Calculations on HfCoSi3 (space group Cmmm) with PBEsol+DMFT at 600 K with a fixed double counting yield a DMFT magnetic-ion character of the band-edge states (lesser of the two edge values, 0 if there is no gap or a broad band defines it) of 0.00 % and an electronic heat capacity coefficient by DMFT of 3.70 mJ/(mol K²).
Calculations on Ni2SSe2 (space group R-3m) (under an applied pressure of 6 GPa) with PBEsol+DMFT yield an electronic specific-heat coefficient γ of 8.155 mJ/(mol K²).
With r2SCAN, we obtain for TiV2Cu (space group P4mm) an energy above the convex hull of 66 meV atom⁻¹, a cohesion energy of 4.49 eV atom⁻¹, a N(EF) of 0.96 per eV per atom, a Sommerfeld parameter γ from the bare DOS at EF of 9.08 mJ/(mol K²) and a mass per unit volume of 6.28 g/cm³.
Calculations on a-Ta2O5–HfO2–SrO–ZrO2 (26.6 mol% Ta2O5, 38 mol% HfO2, 19 mol% SrO, 16.5 mol% ZrO2) with r²SCAN+rVV10 (remark: a learned potential made the glass) yield a S_vib(300 K) of 2.53 k_B per atom and a zero-point energy per atom of 67.9 meV atom⁻¹.
Calculations on MnFe (space group P-6m2) with PET-OMAD-S (machine-learned potential) yield a lowest zone-centre optic mode frequency (negative when imaginary) of 210.2 cm-1, an average linear thermal expansion coefficient at 300 K of 7.303 10⁻⁶/K, a linear thermal expansion coefficient perpendicular to the c axis at 300 K of 3.080 10⁻⁶/K, a c-axis coefficient of thermal expansion (CTE) at 300 K of 15.75 10⁻⁶/K, a Grüneisen constant γ at 300 K of 1.655 and a Cp at 300 K of 45.08 J/(mol K).
Calculations on Na2RaPb4 (space group I4/mmm) with r2SCAN yield an energy above the convex hull of 28 meV atom⁻¹, a cohesion energy of 2.50 eV atom⁻¹, a N(EF) of 0.42 per eV per atom, a Sommerfeld parameter γ from the bare DOS at EF of 7.00 mJ/(mol K²), a mass per unit volume of 7.89 g/cm³ and a ΔHf (incl. SOC) of -0.403 eV atom⁻¹.
Calculations on V6SnP (space group Pm-3) with r2SCAN yield an energy above the convex hull of 82 meV atom⁻¹, a cohesion energy of 4.69 eV atom⁻¹, a N(EF) of 0.84 per eV per atom, a Sommerfeld parameter γ from the bare DOS at EF of 15.76 mJ/(mol K²), a mass per unit volume of 6.94 g/cm³ and a ΔHf (incl. SOC) of -0.360 eV atom⁻¹.
Calculations on GdAl (space group Cmcm) with r2SCAN yield an energy above the convex hull of 30 meV atom⁻¹, a cohesion energy of 4.25 eV atom⁻¹, a N(EF) of 0.38 per eV per atom, a Sommerfeld parameter γ from the bare DOS at EF of 1.78 mJ/(mol K²) and a mass per unit volume of 6.40 g/cm³. In experiments on GdAl (rhombic, Pbcm), the density is 6.374 g/cm³ (X-ray density).
Calculations on Ni2AgCu2In (space group P-6m2) with PBEsol+DMFT yield an electronic specific-heat coefficient γ of 11.814 mJ/(mol K²).
With r2SCAN, we obtain for YHfN2 (space group R-3m) an energy above the convex hull of 0.0 meV atom⁻¹, a cohesion energy of 6.99 eV atom⁻¹, a N(EF) of 0.21 per eV per atom, a Sommerfeld parameter γ from the bare DOS at EF of 2.00 mJ/(mol K²), a mass per unit volume of 9.52 g/cm³ and a ΔHf (incl. SOC) of -1.976 eV atom⁻¹.
With r2SCAN, we obtain for Co2Al9 alloyed with Sn at 2 of 18 Al positions (remark: it fails the test of stability) a relative volume of formation of -4.27 %, a formation enthalpy ΔHf of -0.2260 eV/atom and an E_hull (compound itself excluded from the hull) of 0.0570 eV/atom.
With r2SCAN, we obtain for YRhSi2 (space group R-3m) an energy above the convex hull of 70 meV atom⁻¹, a cohesion energy of 5.67 eV atom⁻¹, a N(EF) of 0.30 per eV per atom, a Sommerfeld parameter γ from the bare DOS at EF of 2.88 mJ/(mol K²) and a mass per unit volume of 5.87 g/cm³.
With r2SCAN, we obtain for TaV2Co5 (space group I4/mmm) an energy above the convex hull of 54 meV atom⁻¹, a cohesion energy of 5.20 eV atom⁻¹, a N(EF) of 0.74 per eV per atom, a Sommerfeld parameter γ from the bare DOS at EF of 14.00 mJ/(mol K²), a mass per unit volume of 9.73 g/cm³ and a ΔHf (incl. SOC) of -0.083 eV atom⁻¹.
With PBEsol+DMFT, we obtain for CrRh4 (space group I4/m) an electronic specific-heat coefficient γ of 32.360 mJ/(mol K²).
With r²SCAN+U, we obtain for EuMn7O12 (space group Im-3) an energy above the convex hull of 6 meV atom⁻¹, a N(EF) of 0.36 per eV per atom, a Sommerfeld parameter γ from the bare DOS at EF of 17.0 mJ/(mol K²) and a mass per unit volume of 5.87 g/cm³.
Calculations on Mn2CoSnC (space group C2/m) with r2SCAN yield an energy above the convex hull of 155 meV atom⁻¹, a cohesion energy of 4.39 eV atom⁻¹, a N(EF) of 0.45 per eV per atom, a Sommerfeld parameter γ from the bare DOS at EF of 5.35 mJ/(mol K²), a mass per unit volume of 7.74 g/cm³ and a ΔHf (incl. SOC) of 0.019 eV atom⁻¹.
With r2SCAN, we obtain for BaCaCu2Zn2 (space group P-3m1) an energy above the convex hull of 54 meV atom⁻¹, a cohesion energy of 2.62 eV atom⁻¹, a N(EF) of 0.53 per eV per atom, a Sommerfeld parameter γ from the bare DOS at EF of 7.50 mJ/(mol K²) and a mass per unit volume of 5.21 g/cm³.
Calculations on HfVW (space group Imma) with r2SCAN yield an energy above the convex hull of 1 meV atom⁻¹, a cohesion energy of 6.44 eV atom⁻¹, a N(EF) of 1.33 per eV per atom, a Sommerfeld parameter γ from the bare DOS at EF of 9.42 mJ/(mol K²), a mass per unit volume of 13.38 g/cm³ and a ΔHf (incl. SOC) of -0.104 eV atom⁻¹.
With r2SCAN, we obtain for YMn6AlGe5 (space group P-6m2) an energy above the convex hull of 49 meV atom⁻¹, a cohesion energy of 3.87 eV atom⁻¹, a N(EF) of 0.48 per eV per atom, a Sommerfeld parameter γ from the bare DOS at EF of 14.7 mJ/(mol K²) and a mass per unit volume of 6.80 g/cm³.
Calculations on antiperovskite Nd3InC with PBEsol, harmonic, at constant volume yield a vibrational heat capacity at 298 K from PBEsol harmonic phonon calculations of 117.5 J/(mol K).
Calculations on RbTlSe4 (space group Cm) with r²SCAN+rVV10 yield an energy above the convex hull of 63 meV atom⁻¹, a cohesion energy of 2.81 eV atom⁻¹, a N(EF) of 0.07 per eV per atom, a Sommerfeld parameter γ from the bare DOS at EF of 1.02 mJ/(mol K²), a mass per unit volume of 5.73 g/cm³ and a ΔHf (incl. SOC) of -0.459 eV atom⁻¹.
Calculations on Hg2Tl2Te (space group R-3m) with r²SCAN+rVV10 yield an energy above the convex hull of 18 meV atom⁻¹, a cohesion energy of 1.93 eV atom⁻¹, a N(EF) of 0.05 per eV per atom, a Sommerfeld parameter γ from the bare DOS at EF of 0.65 mJ/(mol K²), a mass per unit volume of 10.19 g/cm³ and a ΔHf (incl. SOC) of -0.139 eV atom⁻¹.
With r²SCAN+rVV10, we obtain for Ru2I5Cl (space group Amm2) an energy above the convex hull of 12 meV atom⁻¹, a cohesion energy of 2.99 eV atom⁻¹, a N(EF) of 0.13 per eV per atom, a Sommerfeld parameter γ from the bare DOS at EF of 2.48 mJ/(mol K²), a mass per unit volume of 5.75 g/cm³ and a ΔHf (incl. SOC) of -0.241 eV atom⁻¹.
Calculations on SnPtS4 (space group Imma) with r2SCAN yield a lowest zone-centre optic mode frequency (negative when imaginary) of 75.02 cm-1, an average linear thermal expansion coefficient at 300 K of 6.087 10⁻⁶/K, a Grüneisen constant γ at 300 K of 0.552, a Cp at 300 K of 133.62 J/(mol K) and an entropy S at T = 298.15 K of 160.80 J/(mol K).